First-principles data

Formula	Space group	Method	Highest polar longitudinal optical phonon frequency [1/cm]
rhombohedral HgAsP	R3m	r2SCAN and r2SCAN+rVV10	427
BaMgMnTe3	Cmcm	r2SCAN+rVV10 and PBEsol+U	241
cubic RhAsSe	P2_13	DFT (r2SCAN)	290
PbCu3V2O8Cl2	Ibam	r2SCAN and HSE06	931
monoclinic Ca2CrVO7	Cm	r2SCAN+U and HSE06	991
CaY2F8	Fmm2	DFT (r2SCAN)	540
monoclinic EuTiO3Cl	C2/m	r2SCAN and HSE06	796
LiBr·H2O	Cmcm	DFT (r2SCAN)	3577
tetragonal CuHg2BS4	I-4	DFT (r2SCAN)	613
monoclinic CuAsF5	C2/c	r2SCAN+rVV10 and HSE06	688
monoclinic Dy2OS2	P2_1/c	DFT (r2SCAN)	501
monoclinic Ca2YNbO6	P2_1/c	DFT (r2SCAN)	726
triclinic BiCuMo2O8	P1	DFT (r2SCAN)	870
triclinic Tl2Mn(H2P2O7)2·2H2O	P-1	r2SCAN+U and HSE06	3441
triclinic Be2(BO3)(OH)·H2O	P1	r2SCAN and r2SCAN+rVV10	3634
orthorhombic BaLaAlO4	P2_12_12_1	DFT (r2SCAN)	808